First-principles data

Task: estimate the r2SCAN and HSE06 result for NiCN2 in P63/mmc.
Answer: strongest IR peak position 2029 cm-1, intensity of the strongest IR band 5498 km/mol, combined IR intensity of all vibrational modes 6468 km/mol and highest polar longitudinal optical phonon frequency 2218 cm-1

Task: estimate the r2SCAN and HSE06 result for SrFe2OS2 in Pmmn.
Answer: strongest IR peak position 587 cm-1, intensity of the strongest IR band 1302 km/mol, combined IR intensity of all vibrational modes 3041 km/mol and highest polar longitudinal optical phonon frequency 688 cm-1

Q: What does r2SCAN give for AgCuGa2O4 in P-6m2?
A: The strongest IR peak position is 372 cm-1, the intensity of the strongest IR band is 2002 km/mol, the combined IR intensity of all vibrational modes is 4382 km/mol and the highest polar longitudinal optical phonon frequency is 758 cm-1.

Q: What does r2SCAN give for Bi14WO24 in P1?
A: The strongest IR peak position is 202 cm-1, the intensity of the strongest IR band is 2370 km/mol, the combined IR intensity of all vibrational modes is 34829 km/mol and the highest polar longitudinal optical phonon frequency is 935 cm-1.

Q: What does PBEsol+U give for MnSnRuO6 in P4_2nm?
A: The strongest IR peak position is 523 cm-1, the intensity of the strongest IR band is 2877 km/mol, the combined IR intensity of all vibrational modes is 9814 km/mol and the highest polar longitudinal optical phonon frequency is 731 cm-1.

Q: What does r2SCAN give for Sm(SeO3)Cl in Pnma?
A: The strongest IR peak position is 648 cm-1, the intensity of the strongest IR band is 1055 km/mol, the combined IR intensity of all vibrational modes is 3654 km/mol and the highest polar longitudinal optical phonon frequency is 903 cm-1.

Q: What does r2SCAN+rVV10 and r2SCAN give for Ga2AlTe3 in C2/m?
A: The strongest IR peak position is 268 cm-1, the intensity of the strongest IR band is 226 km/mol, the combined IR intensity of all vibrational modes is 871 km/mol and the highest polar longitudinal optical phonon frequency is 382 cm-1.

Task: estimate the r2SCAN result for AgGa3As2Se2 in P-4m2.
Answer: strongest IR peak position 263 cm-1, intensity of the strongest IR band 502 km/mol, combined IR intensity of all vibrational modes 1353 km/mol and highest polar longitudinal optical phonon frequency 285 cm-1